- Hf3Ge2 (space group P4/mbm): DFT (PBE) unit cell volume (10 atoms) 190.2 Å³
- Eu₂Rh₂Al₈SiGe₃ (space group I4mm, tetragonal): MACE-MPA-0 (machine-learned potential) unit cell volume 596.6 Å³, number of formula units Z 2
- CsCl-type InLa: AM05 unit cell volume (2 atoms) 59.35 Å³
- WTiZr₂S₈ (space group C2/m, monoclinic): r2SCAN+D3(BJ)-ATM unit cell volume 499.1 Å³, number of atoms in the cell 24
- Ni₃CuIn₂ (space group P6̄m2, hexagonal): DFT (PBE) unit cell volume (6 atoms) 87.61 Å³
- Hf₂MoSiC₄ (space group P3m1, trigonal): r2SCAN-L unit cell volume 109.7 Å³, number of atoms in the cell 8
- Co₃NiPt₄Se₁₆ (space group P1, triclinic): rVV10 unit cell volume 485.4 Å³, number of formula units Z 1
- BaMgSe₂ (space group R3̄m, rhombohedral): DFT (PBE) unit cell volume (hexagonal axes, Z = 3) 340.8 Å³
- GaSe (space group F4̄3m, cubic): PBEsol+D3(BJ) unit cell volume 216.4 Å³, number of formula units Z 4, volume per atom 27.05 Å³
- BeGa₂SnP₄ (space group I4̄, tetragonal): r2SCAN meta-GGA unit cell volume 321.6 Å³, number of formula units Z 2, volume per atom 20.10 Å³
- W3Si4 (space group I4/mmm): r2SCAN meta-GGA unit cell volume 192.4 Å³, number of atoms in the cell 14
- Hf2Au (space group I4/mmm): HSE06 hybrid DFT unit cell volume (Z = 2) 121.9 Å³
- Li₃NpCl₈ (space group R3̄m, rhombohedral): r2SCAN+rVV10 unit cell volume (hexagonal axes, 36 atoms) 838.4 Å³
- MnAu₃(IO₃)₆ (space group P1̄, triclinic): r2SCAN meta-GGA unit cell volume 450.8 Å³, number of atoms in the cell 28
- SrCaRuH₆ (space group F4̄3m, cubic): r2SCAN meta-GGA unit cell volume (36 atoms) 406.4 Å³, volume per atom 11.29 Å³
- TaW₅Mo₂ (space group I4/mmm, tetragonal): DFT (PBEsol) unit cell volume (16 atoms) 252.6 Å³, volume per atom 15.79 Å³
- MgHgZn2Te4 (space group P3m1): DFT (PBEsol) unit cell volume (8 atoms) 246.7 Å³, volume per atom 30.84 Å³
- HfZr₂Ni (space group Cmcm, orthorhombic): r2SCAN meta-GGA unit cell volume 314.1 Å³, number of formula units Z 4
- TiRh2 (space group Pnma): r2SCAN meta-GGA unit cell volume 170.9 Å³, number of atoms in the cell 12
- NiS (space group F4̄3m, cubic): PET-OMAD-S (machine-learned potential) unit cell volume 121.3 Å³, number of atoms in the cell 8, volume per atom 15.17 Å³
- Pb₂Ca₂IBr₇ (space group Cm, monoclinic): rVV10 unit cell volume 843.1 Å³, number of formula units Z 2, volume per atom 35.13 Å³
- Ba₃Zn₂NiO₆ (space group C2, monoclinic): HISS unit cell volume (Z = 2) 397.9 Å³
- Na2Bi2O2SSe (space group P4mm): r2SCAN+D4 unit cell volume 151.6 Å³, number of atoms in the cell 8
- Sc2Ni3Al5 (space group Cmc21): r2SCAN meta-GGA unit cell volume (Z = 4) 603.6 Å³